Q: What does r2SCAN+rVV10 give for CuHf₄N₃ [R3̄m]?
A: The conventional cell volume (hexagonal axes) is 313.4 Å³ and the number of atoms in the cell is 24.

Task: estimate the r2SCAN result for barium fluorozirconate (BaZrF₆) [R3̄].
Answer: conventional cell volume (hexagonal axes, Z = 3) 357.1 Å³

Task: estimate the r2SCAN result for Er₂AlSi₃ [Pnma].
Answer: conventional cell volume (Z = 4) 468.2 Å³

Task: estimate the HSEsol result for CaPm31N31S [P1].
Answer: conventional cell volume 1046 Å³ and number of atoms in the cell 64

Task: estimate the PBEsol result for θ-dinickel silicide.
Answer: conventional cell volume (Z = 2) 63.72 Å³

Q: What does HSE06 give for Heusler Co2MnSb [Fm-3m]?
A: The conventional cell volume is 214.5 Å³ and the number of atoms in the cell is 16.

Q: What does r2SCAN give for LiPtSb [P4₂/mmc]?
A: The conventional cell volume is 117.8 Å³ and the number of formula units Z is 2.

Q: What does PBEsol give for Al₃W₃Mo₂ [Cmm2]?
A: The conventional cell volume is 245.6 Å³ and the number of formula units Z is 2.

Q: What does PBE give for NaBa [Cmcm]?
A: The conventional cell volume is 418.9 Å³ and the number of formula units Z is 4.

Task: estimate the r2SCAN result for LiZr₂P₂N [P3̄m1].
Answer: conventional cell volume 97.14 Å³ and number of atoms in the cell 6

Q: What does r2SCAN+rVV10 give for europous carbonate (EuCO₃) [R3m]?
A: The conventional cell volume (hexagonal axes, Z = 3) is 184.8 Å³ and the volume per atom is 12.32 Å³.

Task: estimate the PBE result for Au₃AlGa₂Te₆ [Cm].
Answer: conventional cell volume (24 atoms) 789.2 Å³

Q: What does LDA give for PbSi₇ [Amm2]?
A: The conventional cell volume is 341.1 Å³ and the number of atoms in the cell is 16.

Q: What does LDA give for RbLi₂Sb [R3̄m]?
A: The conventional cell volume (hexagonal axes, 12 atoms) is 332.1 Å³ and the volume per atom is 27.67 Å³.

Task: estimate the r2SCAN result for TaCoAs [Pnma].
Answer: conventional cell volume 165.4 Å³, number of formula units Z 4 and volume per atom 13.78 Å³

Q: What does r2SCAN give for AuP₂O₆ [C2/c]?
A: The conventional cell volume is 518.0 Å³, the number of atoms in the cell is 36 and the volume per atom is 14.39 Å³.

Task: estimate the r2SCAN result for K₂Li₂PdH₄ [I4/mmm].
Answer: conventional cell volume (18 atoms) 262.3 Å³

Task: estimate the LDA result for sinoite (disilicon dinitride oxide).
Answer: conventional cell volume (20 atoms) 231.0 Å³

Q: What does r2SCAN give for TaNb2Ru [P4/mmm]?
A: The conventional cell volume (Z = 1) is 67.44 Å³.

Q: What does r2SCAN give for Sc₄RhZn [F4̄3m]?
A: The conventional cell volume (Z = 16) is 1935 Å³.

Task: estimate the PET-OMat-S+D3(BJ) (machine-learned potential) result for C₆H₆N₂O₂Te [P1̄].
Answer: conventional cell volume 391.1 Å³ and number of formula units Z 2

Q: What does PBEsol give for Co₃Ni₃Sb₂ [P4mm]?
A: The conventional cell volume (8 atoms) is 98.03 Å³.

Q: What does r2SCAN+rVV10 give for HgGeTe [P3m1]?
A: The conventional cell volume is 81.06 Å³, the number of atoms in the cell is 3 and the volume per atom is 27.02 Å³.

Task: estimate the PBEsol result for CaTb₂Mg₂Ni₃ [Cm].
Answer: conventional cell volume 320.6 Å³, number of formula units Z 2 and volume per atom 20.04 Å³

Task: estimate the r2SCAN+rVV10 result for Cu3AsTe4 [I-42m].
Answer: conventional cell volume 417.1 Å³, number of formula units Z 2 and volume per atom 26.07 Å³

Q: What does HISS give for CdZn4S5 [R3m]?
A: The conventional cell volume (hexagonal axes) is 618.1 Å³ and the number of atoms in the cell is 30.

Q: What does r2SCAN give for Rb₂MgCl₄ [I4/mmm]?
A: The conventional cell volume is 404.6 Å³ and the number of atoms in the cell is 14.

Task: estimate the r2SCAN result for MgPd2P [Pnma].
Answer: conventional cell volume (Z = 4) 247.4 Å³ and volume per atom 15.46 Å³

Q: What does r2SCAN give for BaYMg₁₇ [R3m]?
A: The conventional cell volume (hexagonal axes) is 1428 Å³, the number of formula units Z is 3 and the volume per atom is 25.06 Å³.

Task: estimate the HSE06 result for BaMo₂O₄ [Cmcm].
Answer: conventional cell volume (Z = 4) 343.2 Å³ and volume per atom 12.26 Å³

Task: estimate the r2SCAN result for ordered In₀.₂₅Al₀.₇₅As₀.₅P₀.₅ [P3m1].
Answer: conventional cell volume (8 atoms) 183.4 Å³

Q: What does PBE give for copper (Cu)?
A: The conventional cell volume (4 atoms) is 48.07 Å³ and the volume per atom is 12.02 Å³.